First-principles data

Pt<sub>2</sub>SnTiSe<sub>8</sub> [Cm]
functional: HSE06+D3
calculated bandgap energy: 1.02 eV

H<sub>6</sub>Si<sub>4</sub>O<sub>5</sub> [P321]
functional: r²SCAN+D4
total magnetic moment per atom: 0.00 Bohr magnetons per atom